Simulation summary

Within DFT (r2SCAN), C1 Mo1 V1 in P31m is found to have a unit-cell volume (9 atoms) of 104.5 Å³ and a volume per atom of 11.61 Å³.

dysprosium hexacyanocobaltate in P6$_{3}$/mmc was studied in DFT (r2SCAN), where its unit-cell volume equals 617.7 Å³ and its number of formula units Z equals 2.

Within DFT (r2SCAN), Ca1 Ni1 Sn1 in P2$_{1}$/c is found to have a unit-cell volume of 269.2 Å³, a number of formula units Z of 4 and a volume per atom of 22.43 Å³.

trüstedtite (trinickel tetraselenide) was studied in SevenNet-0 (machine-learned potential), where its unit-cell volume (56 atoms) equals 987.0 Å³.

Within r2SCAN+rVV10, hafnium(IV) nitride in I$\bar{4}$3d is found to have a unit-cell volume (Z = 4) of 424.8 Å³.

Within r2SCAN+D4, Bi2ThO4Se in P4/mmm is found to have a unit-cell volume of 137.0 Å³ and a number of formula units Z of 1.

As1 Mg4 P2 Rb1 in P4/mmm was studied in DFT (r2SCAN), where its unit-cell volume equals 200.7 Å³, its number of formula units Z equals 1 and its volume per atom equals 25.09 Å³.

Be1 F4 Sn1 in Pbcn was studied in r2SCAN+rVV10, where its unit-cell volume (24 atoms) equals 303.1 Å³.